First-principles data

Q: What does r²SCAN+rVV10 give for a film of MgB7(010) on CuInS2(101)?
A: The separation work is 2.10 J/m^2, the minimum distance across the interface d_min is 1.93 angstrom and the interface dipole potential step ΔV is -1.67 eV.

Q: What does r²SCAN+rVV10 give for Fm-3m CaF2(110) on P63mc AlN(11-20)?
A: The separation work is 1.32 J/m^2, the minimum distance across the interface d_min is 1.77 angstrom and the interface dipole potential step ΔV is -2.21 eV.

Task: estimate the r²SCAN+rVV10 result for a film of Nb5Se4(100) on MgS(100) (remark: this method failed a lab check: work of separation).
Answer: separation work 0.179 J/m^2

Q: What does r²SCAN+rVV10 give for a film of Zr2N2S(0001) on Cu2O(111)?
A: The separation work is 1.37 J/m^2, the minimum distance across the interface d_min is 1.94 angstrom and the interface dipole potential step ΔV is -0.21 eV.

Q: What does r²SCAN+rVV10 give for a film of HfIr3(111) on HfS2(0001) (remark: this method failed a lab check: work of separation)?
A: The separation work is 1.46 J/m^2.

Task: estimate the r²SCAN+rVV10 result for a film of AgGaS2(101) on SrTiO3(110).
Answer: separation work 0.614 J/m^2, minimum distance across the interface d_min 1.86 angstrom and interface dipole potential step ΔV 0.821 eV

Task: estimate the r²SCAN+rVV10 result for a film of Zr2Ni(110) on Ac(111).
Answer: separation work 2.26 J/m^2, minimum distance across the interface d_min 2.77 angstrom and contact potential difference Φ(Zr2Ni) − Φ(Ac) 0.45 eV

Q: What does r²SCAN+rVV10 give for the orthorhombic perovskite-structured LaScO3(100)/In(101) interface (remark: this method failed a lab check: a work of adhesion's change between two substrates)?
A: The ideal work of separation (W_sep) is 0.83 J/m^2, the adhesion work (no more than twice the surface energy of the metal) is 0.83 J/m^2 and the equilibrium contact angle is 52 deg.